Calculated properties

TlMnAs₃S₆ (space group P31c) | r2SCAN | net magnetic moment per formula unit: 0.00 μB
Fe₇Pb₇F₃₄ (space group C2/m) | LDA+U (remark: not the ground state) | net moment: 34.00 μB/formula unit
Am₂O₂BrCl (space group P4mm) | HSE06 (remark: another spin order may be lower) | total magnetic moment per formula unit: 12.0 μB
NiPd (space group Fd3̄m) | r2SCAN | net magnetic moment: 1.0 μB/formula unit